Q: What does r²SCAN give for YMg3Pd (P21/m)?
A: The yttrium 4d density of states at the Fermi energy per eV per yttrium atom is 0.88 and the palladium 4d density of states at the Fermi energy per eV per palladium atom is 0.098.